DFT results

Au4Ti [I4/m, No. 87], -1% biaxial strain parallel to (001) / r2SCAN+rVV10+SOC / strain energy Es 0.994 meV per atom / avg. in-plane stress (+ = tension) -0.876 GPa
GaInZnTe4 [I-4, No. 82] / r2SCAN shifted to the HSE06 gap + SOC / calculated optical absorption onset relative to Eg 0.13 eV / threshold energy for direct absorption of 10 per micrometer 2.37 eV / direct-transition absorption coefficient α(589 nm) 3.7 per μm / photovoltaic efficiency limit of a 0.5 μm film from direct optical transitions 26.6 %
Cu2NaO2 [Pnma, No. 62] / DFT-r2SCAN / bulk modulus B0 74 GPa
RuGa2(001) [Fddd] on InSe(0001) [R3m] / r2SCAN+rVV10 / separation work 0.62 J/m2 / shortest distance across the interface 2.57 Å / interfacial dipole -0.17 eV